According to PBE, tetragonal LaCoGe3 in I4mm has a Co spin moment of 0.00 μB.